alpha-Ti3SiC2, (10-10)-oriented surface, half a layer of TiSi termination above TiC | DFT-r2SCAN | mean of the two principal surface stresses (tension positive) 0.9 N/m
moissanite-6H (SiC), at 5 gigapascals | DFT-r2SCAN | lowest optical phonon frequency at Γ (imaginary shown as negative) 147.8 cm^-1 | average lattice thermal conductivity at 300 K 406.6 W/mK | lattice thermal conductivity perpendicular to the c axis at 300 K 460.1 W/mK | c-axis phonon thermal conductivity κph at T = 300 K 299.6 W/mK | direction-averaged lattice contribution to the thermal conductivity at 300 K with every element isotopically pure 465.1 W/mK [expt.: SiC (6H, P63mc): thermal conductivity 4.9 W/(cm K) (single crystal, in the basal plane, 300 K, n-type, N impurity 1e17 per cm3, longitudinal heat flow); SiC (6H, P63mc) at ambient pressure: thermal conductivity 4.9 W/(cm K) (298 K), thermal conductivity 273 W/(m K) (single crystal, along c, 300 K, semi-insulating)]
CsDySnI6 (P312, No. 149) | DFT-HSE06 (remark: 4f levels left out) | computed Eg (direct) 3.45 eV | computed fundamental gap including spin–orbit effects 3.19 eV | computed spin-orbit-corrected direct band-gap energy 3.19 eV
rutile GeO2 (P4_2/mnm, No. 136) | r2SCAN+rVV10, harmonic | min. optical phonon freq. at Γ (DFT-r2SCAN, neg. if imag.) 162 cm^-1 | highest Γ-point phonon frequency without LO-TO splitting (r2SCAN) 863 cm^-1 | softest cell-doubling zone-boundary phonon in r2SCAN (imaginary frequencies given as negative) 135 cm^-1 | largest imaginary phonon frequency (r2SCAN, given as negative, 0 if none) 0 cm^-1 | maximum phonon frequency (r2SCAN) 863 cm^-1 | avg. phonon freq. (DFT, r2SCAN) 459 cm^-1 [expt.: highest zone-centre phonon 870 cm⁻¹ (rutile, single crystal, B2g, Raman)]